DFT results

Cr5Ga [Cmmm] was studied in r2SCAN, where its net moment per formula unit equals 2.98 μB.